Q: What does r²SCAN give for TiCrFeAl [F-43m]?
A: The nearest-neighbour bond length d(Cr–Al) is 2.58 Å, the nearest-neighbour bond length d(Ti–Cr) is 2.58 Å and the nearest-neighbour bond length d(Ti–Fe) is 2.58 Å.

Q: What does r²SCAN give for PdRh5Zr6 [Immm]?
A: The nearest-neighbour bond length d(Zr–Rh) is 2.75 Å and the nearest-neighbour bond length d(Zr–Pd) is 2.85 Å.